InCu2SnBi (C2/m)
functional: r2SCAN meta-GGA
conventional cell volume: 437.9 Å³
number of formula units Z: 4

VSe (P63/mmc)
functional: r2SCAN meta-GGA
remark: not the ground state
conventional cell volume: 77.08 Å³
number of atoms in the cell: 4
volume per atom: 19.27 Å³